r2SCAN+rVV10 run on fcc Au(111) deposited on rhombohedral RbLaS2(0001) (remark: this method failed a lab check: work of separation) finished: ideal work of separation (W_sep) = 0.349 J m⁻²
r2SCAN+rVV10 run on Pt(001) on a corundum-type Ga2O3(01−12) substrate (remark: this method failed a lab check: a work of adhesion's change between two substrates) finished: separation work = 1.69 J m⁻², work of adhesion (capped at twice the metal surface energy) = 1.69 J m⁻², θ_c = 109 °
r2SCAN+rVV10 run on hexagonal Ti(0001) deposited on columbite MgNb2O6(100) (remark: this method failed a lab check: work of separation) finished: ideal work of separation (W_sep) = 4.84 J m⁻²
r2SCAN+rVV10 run on cubic ScN(100) deposited on trigonal SrMg2N2(0001) finished: ideal work of separation (W_sep) = 1.52 J m⁻², shortest interatomic distance across the interface = 2.09 Å, interfacial dipole energy = 0.705 eV
r2SCAN+rVV10 run on cubic SrTe(100) deposited on tetragonal Ca4Sb2O(001) finished: ideal work of separation (W_sep) = 0.985 J m⁻², shortest interatomic distance across the interface = 3.11 Å, interfacial dipole energy = -0.199 eV
r2SCAN+rVV10 run on R-3m LaCuO2(01-12) on Pm-3m BaSnO3(100) finished: ideal work of separation (W_sep) = 1.28 J m⁻², shortest interatomic distance across the interface = 2.08 Å, interfacial dipole energy = -0.454 eV
r2SCAN+rVV10 run on orthorhombic LaAsTe(101) deposited on rock-salt MgO(100) finished: ideal work of separation (W_sep) = 0.443 J m⁻², shortest interatomic distance across the interface = 2.50 Å, interfacial dipole energy = 1.01 eV
r2SCAN+rVV10 run on Fm-3m BaTe(100) on Fm-3m PbTe(100) finished: ideal work of separation (W_sep) = 0.437 J m⁻², shortest interatomic distance across the interface = 3.45 Å, interfacial dipole energy = -0.590 eV
r2SCAN+rVV10 run on rhombohedral Sb(0001) deposited on hexagonal WC(10-11) finished: ideal work of separation (W_sep) = 1.90 J m⁻², shortest interatomic distance across the interface = 2.28 Å, work function of Sb minus that of WC = 0.0383 eV
r2SCAN+rVV10 run on monoclinic XeF4(100) deposited on hexagonal Si3N4(11-20) finished: ideal work of separation (W_sep) = 3.98 J m⁻², shortest interatomic distance across the interface = 1.57 Å, interfacial dipole energy = 2.01 eV
r2SCAN+rVV10 run on cubic LuS(100) deposited on cubic ZrB12(100) finished: ideal work of separation (W_sep) = 2.84 J m⁻², shortest interatomic distance across the interface = 2.50 Å, work function of LuS minus that of ZrB12 = -2.39 eV
r2SCAN+rVV10 run on Sr(001) on a diamond-type C(001) substrate (remark: this method failed its lab check) finished: separation work = 2.00 J m⁻², work of adhesion (capped at twice the metal surface energy) = 0.84 J m⁻², θ_c = 0 °